{"formula": "cubic BAs(111)B/hexagonal BN(0001) stack", "xc": "r2SCAN+rVV10", "interface separation energy [J m-2]": 0.27, "minimum distance across the interface d_min [Å]": 3.48}
{"formula": "orthorhombic Ag2CdSiS4", "sg": "#31", "xc": "r2SCAN with spin–orbit coupling", "intrinsic Seebeck coefficient along the a axis at 900 K [μV/K]": -425, "intrinsic Sbb(900 K) [μV/K]": -706, "Seebeck coefficient Sc of the undoped material at 900 K [μV/K]": -769}
{"formula": "film of orthorhombic Bi2O2S(110) on tetragonal Ba2PbO4(112)", "xc": "r2SCAN+rVV10 with HSE06 band edges", "valence-band edge of Bi2O2S above that of Ba2PbO4 [eV]": 1.34}
{"formula": "orthorhombic SrIn2Se4(0 0 1) slab", "sg": "#70", "case": "terminated by half a plane of Se over In, In, 4 Se, In, In, 2 Se, 2 Sr, 2 Se, In, In, 4 Se, In, In, 2 Se and 2 Sr, from the bulk band edges", "xc": "r2SCAN+rVV10", "surface electron affinity [eV]": 4.38}